DFT results

[r2SCAN meta-GGA] Y6TeSe3S2 (C2/m): N(EF) = 0.45 per eV per atom
[r2SCAN+U] CuHo₂SrO₅ (Pnma, orthorhombic): average atomic basin volume of strontium from Bader analysis = 17.4 Å³, average atomic basin volume of holmium from Bader analysis = 12.4 Å³, average atomic basin volume of copper from Bader analysis = 9.6 Å³, average atomic basin volume of oxygen from Bader analysis = 13.1 Å³
[r2SCAN+rVV10] CrPSe₄ (C2/m, monoclinic): net magnetisation M of the isolated layer = 3 μB per formula unit, vertical distance between the top and bottom atoms of a layer = 3.91 Å, interlayer spacing in the crystal = 6.42 Å, shortest distance between atoms in adjacent layers = 3.73 Å
[r2SCAN meta-GGA] In₄As₃Bi (Amm2, orthorhombic): lowest optical phonon frequency at Γ (imaginary shown as negative) = 25.15 cm⁻¹
[r2SCAN meta-GGA] YMnIrGe2 (I-4m2): DOS at the Fermi level (SOC included) = 0.34 per eV per atom
[r2SCAN+rVV10] C₃H₆LiO₇P (P1̄, triclinic): root mean square displacement (RMSD) of C along the crystallographic a axis at 298 K = 0.145 Å, rms displacement of C along the b axis at 298 K = 0.139 Å, C c-axis RMS displacement at 298 K = 0.144 Å, root mean square displacement (RMSD) of P along the crystallographic a axis at 298 K = 0.112 Å, rms displacement of P along the b axis at 298 K = 0.101 Å, P c-axis RMS displacement at 298 K = 0.131 Å
[r2SCAN meta-GGA] ZnZr₃O (Cmcm, orthorhombic), (001)-oriented surface, ZrZn-terminated, with Zr beneath and, on the other side, Zr-terminated, with O beneath: mean specific surface energy = 1.93 J/m^2, mean surface stress (fxx + fyy)/2 (tension positive) = 2.9 N/m
[r2SCAN meta-GGA] 1T-VS2 (P-3m1), Sb substituting for V, 1 in 9: electronic DOS in a window of about ±0.4 eV centered on the Fermi energy = 0.378 states/eV per atom, near-EF spin polarization = 74.98 %, total magnetic moment per cell = 8.887 Bohr magnetons, largest local spin magnetic moment μ_spin = 1.328 Bohr magnetons
[r2SCAN meta-GGA] GaPt₃Ti (C2/c, monoclinic): reflectance trough wavelength = 420 nm, reflectance R(λ_dip) = 52 %
[r2SCAN meta-GGA] Ru₆Nb₇B₈ (P6/m, hexagonal), (101̄0)-oriented surface, Ru-terminated, with NbRu beneath: outward displacement of the outermost Ru atoms relative to the slab centre = -0.14 Å
[r2SCAN meta-GGA] Sm2SiO4Se (Pbcm), at 300 K: lattice thermal conductivity (κl) along [100] = 2.5 W m-1 K-1, LTC along the b-axis = 3.6 W m-1 K-1, c-axis lattice thermal conductivity = 2.2 W m-1 K-1
[DFT (PBEsol)] CuCr₃ (Pm3̄n, cubic): V/N = 11.2 A^3/atom
[r2SCAN meta-GGA] L12 PdNi₃ (remark: metallic, and in good metals electrons carry most of the heat): ratio of bulk modulus to shear modulus = 2.33, longitudinal sound velocity = 5.69 km s⁻¹, shear-wave speed cs = 2.97 km s⁻¹, Debye sound velocity vD = 3.32 km s⁻¹, Debye temperature θD = 435 K, minimum phonon thermal conductivity = 1.3 W m-1 K-1
[r2SCAN meta-GGA] Sc₅GeS₅ (C2/m, monoclinic): stiffness coefficient c46 = -1.0 GPa
[r2SCAN meta-GGA] Fe₂TmO₄ (C2/m, monoclinic): average spin moment ms per Fe site including the moments it induces = 4.36 Bohr magnetons
[DFT (PBEsol)] Li3ReO4 (I-42m), at 10 GPa: theoretical bandgap = 0.33 eV